Crystal  Symmetry  Theory  Result
C9H12N8  P-1  r²SCAN+rVV10  energy above the convex hull 140 meV/atom; cohesive energy E<sub>c</sub> 4.76 eV per atom; calculated density 1.49 g/cm^3
orthorhombic CeTiF<sub>6</sub> (cerium titanium fluoride)  Immm, No. 71  r²SCAN+U  energy above the convex hull 80 meV/atom; calculated density 3.19 g/cm^3
monoclinic La<sub>6</sub>Pd<sub>2</sub>PtN (lanthanum palladium platinum nitride)  P2<sub>1</sub>/c, No. 14  r2SCAN meta-GGA  energy above the convex hull 59 meV/atom; cohesive energy E<sub>c</sub> 5.10 eV per atom; calculated density 7.55 g/cm^3; E<sub>form</sub> (SOC) -0.865 eV per atom
monoclinic InCrF<sub>4</sub> (indium chromium fluoride)  C2/c, No. 15  r²SCAN+U  energy above the convex hull 0.0 meV/atom; calculated density 4.70 g/cm^3
triclinic C<sub>8</sub>H<sub>12</sub>Cl<sub>2</sub>N<sub>4</sub>Zn  P-1, No. 2  r²SCAN+rVV10  energy above the convex hull 189 meV/atom; cohesive energy E<sub>c</sub> 4.43 eV per atom; calculated density 1.82 g/cm^3
Cs2TlRhBr6  Fm-3m  r²SCAN+rVV10  energy above the convex hull 13 meV/atom; cohesive energy E<sub>c</sub> 3.12 eV per atom; calculated density 5.17 g/cm^3; E<sub>form</sub> (SOC) -1.243 eV per atom
triclinic Li<sub>2</sub>PbO<sub>2</sub> (lithium lead oxide)  P-1, No. 2  r2SCAN meta-GGA  energy above the convex hull 46 meV/atom; cohesive energy E<sub>c</sub> 3.97 eV per atom; calculated density 6.19 g/cm^3; E<sub>form</sub> (SOC) -1.603 eV per atom
orthorhombic K<sub>2</sub>PdTeS  Imm2, No. 44  r²SCAN+rVV10  energy above the convex hull 36 meV/atom; cohesive energy E<sub>c</sub> 3.35 eV per atom; calculated density 4.10 g/cm^3; E<sub>form</sub> (SOC) -0.967 eV per atom
rhombohedral YAgOS  R-3m, No. 166  r2SCAN meta-GGA  energy above the convex hull 69 meV/atom; cohesive energy E<sub>c</sub> 5.37 eV per atom; calculated density 5.85 g/cm^3
monoclinic Tl<sub>2</sub>UPu<sub>2</sub>S<sub>6</sub> (thallium uranium plutonium sulfide)  C2/m, No. 12  r²SCAN+rVV10  energy above the convex hull 56 meV/atom; cohesive energy E<sub>c</sub> 4.89 eV per atom; calculated density 6.95 g/cm^3; E<sub>form</sub> (SOC) -1.525 eV per atom
orthorhombic Ba<sub>2</sub>GaTiTe<sub>5</sub> (barium gallium titanium telluride)  Cmc2<sub>1</sub>, No. 36  r²SCAN+rVV10  energy above the convex hull 36 meV/atom; cohesive energy E<sub>c</sub> 4.04 eV per atom; calculated density 5.67 g/cm^3; E<sub>form</sub> (SOC) -1.268 eV per atom
Tl4TeBrF  P21/m  r²SCAN+rVV10  energy above the convex hull 44 meV/atom; cohesive energy E<sub>c</sub> 2.96 eV per atom; calculated density 8.05 g/cm^3; E<sub>form</sub> (SOC) -0.843 eV per atom
triclinic C<sub>17</sub>H<sub>15</sub>NNiO<sub>5</sub>S  P-1, No. 2  r²SCAN+rVV10  energy above the convex hull 205 meV/atom; cohesive energy E<sub>c</sub> 5.10 eV per atom; calculated density 1.68 g/cm^3
monoclinic K<sub>2</sub>Al<sub>2</sub>Sb<sub>3</sub> (potassium aluminum antimonide)  P2<sub>1</sub>/c, No. 14  r²SCAN+rVV10  energy above the convex hull 0.0 meV/atom; cohesive energy E<sub>c</sub> 3.02 eV per atom; calculated density 3.74 g/cm^3; E<sub>form</sub> (SOC) -0.487 eV per atom
GdFeO3-type bismuth manganite  -  r²SCAN+U  energy above the convex hull 32 meV/atom; E<sub>form</sub> (SOC) -1.576 eV per atom
monoclinic C<sub>13</sub>H<sub>18</sub>N<sub>2</sub>O<sub>4</sub>  Cc, No. 9  r²SCAN+rVV10  energy above the convex hull 116 meV/atom; cohesive energy E<sub>c</sub> 4.76 eV per atom; calculated density 1.36 g/cm^3